Calculated properties

crystal & space group & system & method & refractive index at 589 nm, if that lies below the direct gap with spin-orbit coupling & birefringence at 589 nm, if that lies below the direct gap with spin-orbit coupling \\
\hline
rhombohedral cesium bismuth rhenium oxide Cs2BiReO6 & R3m & gap: HSE06, wavelength: 589, thickness: 500 & PBE with spin-orbit coupling, by independent particles and with the shift to HSE06's gap, at 589 nm & 1.98 & 0.028 \\